Calculated properties

1. Ca3Au (Cmcm): r2SCAN 450 nm reflectance 64 %, 550 nm reflectance 71 %, 633 nm reflectance 70 %, 650 nm reflectance 69 %
2. ZrPd8Cu2 (C2/m): r2SCAN 450 nm reflectance 56 %, 550 nm reflectance 61 %, 633 nm reflectance 65 %, 650 nm reflectance 65 %